Fe2TiSi in #225 was studied in r2SCAN meta-GGA, where its strongest Raman line equals 329 cm-1, its strongest Raman line percent of area equals 100, its strongest Raman line efficiency equals 600 ×10⁻⁹ per cm per sr, its total Raman efficiency equals 600 ×10⁻⁹ per cm per sr and its mean electronic permittivity equals 25.49.

Within r2SCAN+rVV10, PbSn(BO3)2 in #148 is found to have a shear modulus of 51 GPa and a Young's modulus of 135 GPa.

Within r2SCAN meta-GGA, CaBiO3 in #146 is found to have a volume of 14.9 Å³/atom.

CuMgF5 in #15 was studied in r2SCAN meta-GGA, where its energy above hull equals 57 meV/atom, its cohesive energy equals 3.96 eV/atom and its density equals 3.75 g/cm³.